r²SCAN run on trigonal O2 Se1 Sm2 (space group #164) finished: electron mass (in the ab plane) = 0.56 m_e, electron mass (along c) = 0.80 m_e
optB88-vdW run on rhombohedral In1 Ru1 Zr6 (space group #148) finished: density of states within about 0.4 eV of the Fermi level = 1.006 states/eV per atom